[r2SCAN] tetragonal Sr2IrAuC (space group P4/mmm): E_f = -0.47 eV per atom
[r2SCAN] orthorhombic La2ScTaO7 (space group Imma): highest phonon frequency ω_max = 842 cm^-1, DOS-weighted average phonon frequency ωav = 318 cm^-1, first-moment Debye temperature = 610 K, widest gap in the phonon density of states = 37 cm^-1, zero-point energy (ZPE) = 59.2 meV per atom, constant-volume specific heat capacity at 298 K = 0.357 J/(g K)
[r2SCAN] tetragonal MgCrAu6 (space group P4/mmm): mean Bader charge on magnesium atoms = 1.65 e, mean Bader charge on chromium atoms = 0.99 e, mean Bader charge on gold atoms = -0.44 e
[r2SCAN] hexagonal Hf3NiZn2Al3 (space group P-62m): unscreened free-carrier plasma energy ħω_p = 3.09 eV, unscreened plasma energy (minimum over polarisation directions) = 3.01 eV, lowest plasmon energy ħω_pl = 16.16 eV, solar absorptance of an opaque sample = 45 %, VLT (10 nm film) = 19 %, spectral width of the indefinite-permittivity range = 0.00 eV
[HSE06] NbMo (space group C2/m): density of states N(E) averaged over approximately EF ± 0.2 eV = 0.533 states/eV per atom
[r2SCAN+U] monoclinic Fe4Ta2O9 (space group Cc): E_f = -2.29 eV per atom
[r2SCAN] orthorhombic Au4SiBi (space group Cmcm): reflectance at 450 nm = 61 %, reflectance at 550 nm = 64 %, reflectance at 633 nm = 64 %, reflectance at 650 nm = 65 %
[r2SCAN] trigonal Cs3LuSb2O6 (space group P-3m1): V/N = 21.9 Å^3/atom
[r2SCAN] Pt2Si3 (space group P63/mmc): width of the hyperbolic energy window = 0.00 eV, C* = 3, L* = 71, CIELAB a* = 3, CIELAB yellow-blue coordinate b* = 2, minimum plasma frequency over polarization directions = 4.94 eV
[r2SCAN] tetragonal Y2Ni2Au (space group P4/mbm): modulus of rigidity (G) = 34.8 GPa, Young's modulus (Y) = 93.4 GPa, Poisson coefficient = 0.34, mass density = 8.70 g/cc, hydrostatic bulk modulus = 98.0 GPa, universal anisotropy index A^U = 0.12
[r2SCAN with HSE06 band edges] Ag4HgGe2S7 (space group Cc), Ag on Hg's site, in the growth that favours it most: energy of defect formation with the Fermi level at the gap centre = -0.04 eV
[r2SCAN and HSE06] Y2CuO4 (space group Cmce): frequency of the most intense IR-active phonon = 341 cm^-1, integrated IR intensity (strongest peak) = 1063 km/mol, sum of infrared (IR) band intensities = 5275 km/mol, max. polar LO freq. = 651 cm^-1